DFT results

DFT (r2SCAN) run on Sc6MgRu5 (space group No. 71) finished: magnetic moment = 0.00 μB per formula unit
DFT (LDA) run on MgCu6O7 (space group C2/m) finished: magnetic moment = 0.00 μB per formula unit
hybrid DFT (HSE06) run on YMn2Ga2 (space group I4/mmm) (remark: not the ground state) finished: magnetic moment = 7.25 μB per formula unit
DFT (r2SCAN) run on ZrNbReSiO10 (space group P42) finished: magnetic moment = 0.00 μB per formula unit
DFT (r2SCAN) run on MnNiP (space group P-62m) finished: magnetic moment = 0.00 μB per formula unit
r2SCAN+rVV10 run on zinc-blende palladium monocarbide finished: magnetic moment = 0.00 μB per formula unit
DFT (r2SCAN) run on NaTiSi2O6 (space group C2/c) (remark: the magnetic order is undecided) finished: magnetic moment = 1.0 μB per formula unit
DFT (r2SCAN) run on CdGa32Al3N36 (space group No. 156) (remark: the magnetic order is undecided) finished: magnetic moment = 1.00 μB per formula unit
DFT (PBEsol) run on Sc8Ru2ZnCd (space group I4/mmm) (remark: doubtful; another spin order may be lower) finished: magnetic moment = 1.20 μB per formula unit
DFT (PBEsol) run on C49 hafnium disilicide (space group No. 63) finished: magnetic moment = 0.00 μB per formula unit
DFT (r2SCAN) run on NaCl-type uranium antimonide (remark: another spin order may be lower) finished: magnetic moment = 2.92 μB per formula unit
DFT (r2SCAN) run on NaCoVO4 (space group No. 63) finished: magnetic moment = 0.00 μB per formula unit
DFT (r2SCAN) run on InV2O5 (space group No. 63) (remark: the magnetic order is undecided) finished: magnetic moment = 3.00 μB per formula unit
DFT (r2SCAN) run on Pr2MgGe2 (space group No. 127) (remark: 4f moments left out) finished: magnetic moment = 0.00 μB per formula unit
DFT (PBE) run on B2 MnZn (space group No. 221) finished: magnetic moment = 0.00 μB per formula unit
PBE+U+D3 run on Cu2SnGeO6 (space group No. 146) (remark: another spin order may be lower) finished: magnetic moment = 2.0 μB per formula unit
DFT (r2SCAN) run on B4As3P (space group No. 121) finished: magnetic moment = 0.00 μB per formula unit
DFT (r2SCAN) run on HoGaO3 (space group Pnma) (remark: 4f moments left out) finished: magnetic moment = 0.00 μB per formula unit
r2SCAN+U run on CaV3O8 (space group No. 2) finished: magnetic moment = 0.00 μB per formula unit
DFT (r2SCAN) run on Mg2TlSn2As5 (space group No. 5) finished: magnetic moment = 0.00 μB per formula unit
r2SCAN+rVV10 run on siliceous ferrierite (SiO2) (space group Immm) finished: magnetic moment = 0.00 μB per formula unit
DFT (r2SCAN) run on Fe2O(AsO4) (space group No. 12) finished: magnetic moment = 0.00 μB per formula unit
BLYP run on CdNi2O4 (space group No. 141) finished: magnetic moment = 2.00 μB per formula unit
r2SCAN+rVV10 run on Na2PdCl5 (space group No. 2) finished: magnetic moment = 0.00 μB per formula unit